Crystal & Symmetry & Theory & 4p-projected electron count per Se site in the occupied bands & Occupied Se 4p band center relative to the valence band maximum [eV] & 3p-projected electron count per S site in the occupied bands & Occupied S 3p band center relative to the valence band maximum [eV] \\
\hline
CsKTiSeS$_{2}$ & C2/m, No. 12 & r2SCAN+rVV10 & 4.9 & -0.92 & 4.8 & -1.71 \\